CdCa₂I₆ (C2/m, No. 12), free-standing 2D crystal, 2 layers; r2SCAN+D3(BJ); cleavage energy: 0.18 J/m²
SnP₂O₆F₂ (P3̄, No. 147), free-standing 2D crystal, 1 layer; r2SCAN+D3(BJ); cleavage energy: 0.20 J/m²
CdLiI₃ (C2/m, No. 12), free-standing 2D crystal, 1 layer; PET-MAD-S 1.6+D3(BJ) (machine-learned potential); cleavage energy: 0.21 J/m²
Nb2CSe2 (P-3m1), sheet, 1 layer; vdW-DF-C09; cleavage energy: 0.43 J/m²
ThBrCl (P2₁/m, No. 11), free-standing 2D crystal, 2 layers; rVV10; cleavage energy: 0.32 J/m²
ordered Hf₀.₇₅Ti₀.₂₅S₁.₅Se₀.₅ (Cm, No. 8), free-standing 2D crystal, 1 layer; r2SCAN+D3(BJ); cleavage energy: 0.34 J/m²
MoNbS₄ (Cm, No. 8), free-standing 2D crystal, 1 layer; LDA; cleavage energy: 0.33 J/m²
NiSe₂ (P3̄m1, No. 164), free-standing 2D crystal, 5 layers; optB86b-vdW; cleavage energy: 0.71 J/m²
SnZrS₂Se₂ (Pmn2₁, No. 31), free-standing 2D crystal, 3 layers; rVV10; cleavage energy: 0.38 J/m²
ordered HfS₁.₅Te₀.₅ (C2/m, No. 12), free-standing 2D crystal, 1 layer; rVV10; cleavage energy: 0.37 J/m²
In₂Zn₂S₅ (R3m, No. 160), free-standing 2D crystal, 2 layers; rev-vdW-DF2; cleavage energy: 0.78 J/m²
LaFAt₂ (R3m, No. 160), free-standing 2D crystal, 3 layers; HSE06+D3; cleavage energy: 0.17 J/m²
SnGa₂I₆ (R3, No. 146), free-standing 2D crystal, 2 layers; r2SCAN+D3(BJ); cleavage energy: 0.17 J/m²
GdTe₃ (Cmcm, No. 63), free-standing 2D crystal, 1 layer; rVV10 (remark: doubtful); cleavage energy: 0.48 J/m²
HgTeCl (P1̄, No. 2), free-standing 2D crystal, 3 layers; PET-OMAD-S+D3(BJ) (machine-learned potential); cleavage energy: 0.60 J/m²